Calculated properties

| Crystal | Symmetry | Method | Volume of the unit cell [Å³] | Number of formula units Z |
|---|---|---|---|---|
| tin dioxide | Fddd | GGA-PBEsol | 1099 | 16 |